DFT results

| crystal | space group | theory | remark | result |
|---|---|---|---|---|
| PbTaSe2 | P-6m2 | r²SCAN | - | cell volume V 98.04 Å³; number of atoms in the cell 4 |
| CdSn7O8 | Pmm2 | rVV10 | - | unit cell volume (16 atoms) 294.9 Å³ |
| orthorhombic perovskite bismuth indate | Pna2_1 | r2SCANh | - | cell volume (Z = 4) 281.0 Å³; volume per atom 14.05 Å³ |
| CsRb2P7 | P4_1 | HSE | - | unit cell volume 1343 Å³; number of atoms in the cell 40; volume per atom 33.58 Å³ |
| C10H10Cl2HgN6O2 | P-1 | HSE06+D3(BJ) | - | cell volume V (31 atoms) 346.5 Å³ |
| Ba10InAl10Bi | Pmm2 | r²SCAN | - | cell volume 722.7 Å³; number of formula units Z 1 |
| KSrCO3F | P-6m2 | revPBE+D3(BJ) | - | cell volume (Z = 1) 116.3 Å³; volume per atom 16.61 Å³ |
| Au5Cu2 | C2/c | r²SCAN | - | unit cell volume 447.5 Å³; number of formula units Z 4 |
| Zn4S3Se | P-43m | r²SCAN | - | volume of the conventional unit cell 161.5 Å³; number of formula units Z 1; volume per atom 20.19 Å³ |
| C15H14O5 | P2_1 | r2SCAN+rVV10 | - | unit cell volume 657.6 Å³; number of formula units Z 2 |
| Ga2Ge2TeS | P2/m | DFT-LDA | - | unit cell volume 290.1 Å³; number of formula units Z 2 |
| ordered Zr0.5Ti0.5Se2 | P2/m | r2SCAN+D3(BJ) | - | unit cell volume (6 atoms) 142.1 Å³ |
| Re3Mn3In2C2 | P4mm | PET-OMat-S (machine-learned potential) | not the ground state | conventional cell volume 136.5 Å³; number of atoms in the cell 10 |
| BaYGe2 | Pmmn | r²SCAN | - | unit-cell volume 222.5 Å³; number of atoms in the cell 8 |
| Mo2GaC | R3m | HISS | - | unit-cell volume (hexagonal axes) 154.2 Å³; number of formula units Z 3 |
| hexagonal tungsten mononitride | P-6m2 | GGA-PBE | - | cell volume (2 atoms) 20.70 Å³ |